Computed values

compound  space group  system  method  remark  ω_max(Γ) [cm-1]
In5GaSb5As  P3m1  -  DFT (r2SCAN)  without LO-TO splitting  210
Al2Ti3Si2O13  P31m, trigonal  -  DFT (r2SCAN)  without LO-TO splitting  1228
Zr2Ta2C3Si  Imm2, orthorhombic  -  DFT-PBEsol  without LO-TO splitting  656
TiAl3-type TaPd3  -  -  EAM (force field)  without LO-TO splitting  188
K2NiF4-type calcium orthosilicate  -  applied [001]–[100] shear of +1.5%  MACE-MPA-0 (machine-learned potential)  without LO-TO splitting  689
WPdPt  Cmcm  on the lattice of WPdNi  PET-OMat-S (machine-learned potential)  without LO-TO splitting  289
BaGd2Sc2O7  P4_2/mnm, tetragonal  -  DFT (r2SCAN)  without LO-TO splitting  716
LaCo2SnSi  I4mm, tetragonal  -  hybrid DFT (HSE06)  without LO-TO splitting  384
Sr2GaP2O8F2  P21/c  -0.75% biaxial strain in the (001) plane  DFT-PBEsol  without LO-TO splitting  1050
SrCo3O4  Cmmm, orthorhombic  -  DFT-PBEsol  without LO-TO splitting  616
WPt3  I4/mmm, tetragonal  at p = 5 GPa  SG4  without LO-TO splitting  191
Mg2Pt2ZnIn  P-4m2, tetragonal  -  DFT-PBEsol  without LO-TO splitting  277
BaAsH  P2_1/m, monoclinic  -  PBEsol+D3  without LO-TO splitting  1825
ilmenite-type calcium metastannate  -  ε_[11-20] = -1%, uniaxial  DFT (r2SCAN)  without LO-TO splitting  626
Ag2HgCl2Br2  C2, monoclinic  -  DFT-PBEsol  without LO-TO splitting  222
Na2HgSe2  I4/mmm, tetragonal  -  DFT (r2SCAN)  without LO-TO splitting  257
Rb2TlInO4  P2/m, monoclinic  under biaxial strain of -2% in the (010) plane  DFT (r2SCAN)  without LO-TO splitting  478
Fe4O(PO4)2  P2_1/c, monoclinic  -  r2SCAN+U  without LO-TO splitting  1131
PtAs  P6_3/mmc, hexagonal  -  DFT-PBEsol  without LO-TO splitting  193
InPd  P6_3/mmc, hexagonal  -  rev-vdW-DF2  without LO-TO splitting  184
Pt4S5Se3  Pm, monoclinic  -  rVV10  without LO-TO splitting  315
NaScOsH6  F-43m, cubic  lattice fixed to that of NaLaOsH6  PBEsol+D3(BJ)  without LO-TO splitting  1921
InMnSn  P4/nmm, tetragonal  -  PET-OMat-S (machine-learned potential)  without LO-TO splitting  192
Mg5HfAg4  P4/mmm, tetragonal  -  PET-OMAD-S (machine-learned potential)  without LO-TO splitting  238
CoPtNiGa  P4/nmm, tetragonal  -  MACE-MPA-0 (machine-learned potential)  without LO-TO splitting  217
α-NbPd3  -  under biaxial strain of -1% in the (110) plane  hybrid DFT (HSE06)  without LO-TO splitting  227
InSnF5  Immm, orthorhombic  under biaxial strain of -0.75% in the (001) plane  DFT (r2SCAN)  without LO-TO splitting  577
Hf2TeO6  P2_1/c, monoclinic  -  r2SCAN+D4  without LO-TO splitting  801
IrCuO4  I4_1md, tetragonal  -  DFT-PBEsol  without LO-TO splitting  767
Ti2Ge  I4/mcm, tetragonal  -  DFT-PBEsol  without LO-TO splitting  350
HfTaGe  Ima2  -  DFT-PBEsol  without LO-TO splitting  284
SnHg3S4  P-43m, cubic  -  DFT-PBEsol  without LO-TO splitting  261